Calculated properties

Al$_{5}$CoW (P4/mmm) was studied in PET-OMat-S (machine-learned potential), where its volume of the unit cell equals 105.2 Å³ and its number of atoms in the cell equals 7. Within r²SCAN+rVV10, Ac$_{2}$LaTl$_{3}$Te$_{6}$ (C2/m) is found to have a unit cell volume (24 atoms) of 934.3 Å³ and a volume per atom of 38.93 Å³. Within PBEsol, AgCuSi$_{4}$Sb$_{6}$ (Cm) is found to have a volume of the conventional unit cell of 648.5 Å³ and a number of atoms in the cell of 24. Within PET-MAD-S 1.6+D3(BJ) (machine-learned potential), ZnCdSn2As3Sb (P1) is found to have a unit cell volume of 222.3 Å³ and a number of formula units Z of 1. InAlLa$_{4}$O (I4mm) was studied in PBEsol, where its conventional cell volume equals 393.0 Å³ and its number of atoms in the cell equals 14. Within r²SCAN+rVV10, ZrN$_{2}$O$_{5}$ (P2) is found to have a unit cell volume of 528.6 Å³ and a number of formula units Z of 4. Within PBEsol, Sn$_{2}$Mg$_{2}$Sr (I4/mmm) is found to have a cell volume (10 atoms) of 275.6 Å³. Within rev-vdW-DF2, VNbI$_{6}$ (P$\bar{3}$1m) is found to have a unit-cell volume of 277.2 Å³ and a number of atoms in the cell of 8. VSi$_{2}$I$_{6}$ (C2/m) was studied in LDA, where its unit cell volume equals 569.7 Å³ and its number of formula units Z equals 2. Within HSE06, NaCuHgSnSe4 (I-4) is found to have a cell volume of 442.9 Å³ and a number of atoms in the cell of 16. Within r2SCAN, Mo$_{3}$V$_{3}$Nb$_{2}$ (Immm) is found to have a cell volume V (Z = 2) of 243.5 Å³. Ni$_{2}$Mo$_{3}$ (C2/m) was studied in EAM (force field), where its unit-cell volume equals 143.1 Å³ and its number of atoms in the cell equals 10. Within SevenNet-l3i5 (machine-learned potential), Al$_{4}$NiPd$_{2}$Co (I4mm) is found to have a unit cell volume of 212.3 Å³ and a number of atoms in the cell of 16. PbPtTh (P$\bar{6}$2m) was studied in r2SCAN, where its cell volume (9 atoms) equals 221.4 Å³ and its volume per atom equals 24.61 Å³. Ni$_{3}$Pd$_{2}$PtSi$_{3}$ (Amm2) was studied in MACE-MPA-0 (machine-learned potential), where its unit cell volume (Z = 2) equals 229.7 Å³ and its volume per atom equals 12.76 Å³. NbAu$_{3}$Se$_{3}$S (R3m) was studied in PBE, where its unit cell volume (hexagonal axes, Z = 3) equals 674.9 Å³. Within AM05, BiTlTeSe (C2/m) is found to have a unit cell volume (Z = 4) of 515.5 Å³. Within PET-MAD-S 1.6 (machine-learned potential), SrBaK$_{5}$Sb$_{3}$ (I$\bar{4}$m2) is found to have a unit cell volume of 864.3 Å³, a number of formula units Z of 2 and a volume per atom of 43.21 Å³. Ni$_{4}$CdMgO$_{8}$ (F$\bar{4}$3m) was studied in PET-OMat-S (machine-learned potential), where its unit cell volume equals 616.4 Å³, its number of formula units Z equals 4 and its volume per atom equals 11.01 Å³. Within GFN1-xTB (tight binding), CuAu-ordered GaInP$_{2}$ (P$\bar{4}$m2) is found to have a volume of the conventional unit cell of 96.26 Å³ and a number of formula units Z of 1. Within r²SCAN+rVV10, ScIn3S6 (Pm) is found to have a cell volume V of 237.9 Å³, a number of atoms in the cell of 10 and a volume per atom of 23.79 Å³. Pd5PbP (P4/mmm) was studied in r2SCAN, where its unit cell volume equals 112.8 Å³, its number of atoms in the cell equals 7 and its volume per atom equals 16.12 Å³. AlInZrHf (P4mm) was studied in r²SCAN+SOC, where its conventional cell volume (4 atoms) equals 80.93 Å³. GeGa$_{2}$Te$_{4}$ (I$\bar{4}$m2) was studied in PBEsol, where its cell volume V (14 atoms) equals 371.0 Å³. Zn$_{3}$Pd$_{4}$Mn (Pmmm) was studied in r2SCAN, where its volume of the conventional unit cell (Z = 1) equals 113.5 Å³. CuPt-ordered In2SbAs (R3m) was studied in PBEsol, where its unit cell volume (hexagonal axes) equals 376.4 Å³ and its number of atoms in the cell equals 12. Within PET-OMat-S (machine-learned potential), BiSn$_{5}$ (R$\bar{3}$m) is found to have a unit-cell volume (hexagonal axes, 18 atoms) of 571.0 Å³. NiIrRu$_{2}$ (Pmm2) was studied in PET-OMat-S (machine-learned potential), where its unit cell volume (4 atoms) equals 53.39 Å³. Cd$_{2}$BeTe$_{3}$ (Cmc2$_{1}$) was studied in r2SCAN, where its cell volume (Z = 4) equals 729.7 Å³. Hf2Mn3Si (R-3m) was studied in r2SCAN, where its cell volume V (hexagonal axes, 18 atoms) equals 271.4 Å³ and its volume per atom equals 15.08 Å³. Within PBEsol, TlAuYLi (F$\bar{4}$3m) is found to have a unit cell volume of 315.3 Å³, a number of formula units Z of 4 and a volume per atom of 19.71 Å³. Within r²SCAN+rVV10, EuGe$_{15}$SiTe$_{31}$ (P1) is found to have a unit-cell volume (48 atoms) of 1601 Å³.